PtSe2O5 (space group C2/c); r2SCAN+rVV10; elastic stiffness constant C44 27.3 GPa; elastic stiffness constant C55 9.8 GPa; elastic stiffness constant C66 21.1 GPa; elastic stiffness constant C15 7.2 GPa; elastic stiffness constant C25 -12.3 GPa; elastic stiffness constant C35 -2.9 GPa
VPt5 (space group Cmmm); DFT (r2SCAN); elastic stiffness constant C11 353 GPa; elastic stiffness constant C12 207 GPa; elastic stiffness constant C13 215 GPa; elastic stiffness constant C22 353 GPa; elastic stiffness constant C23 197 GPa; elastic stiffness constant C33 360 GPa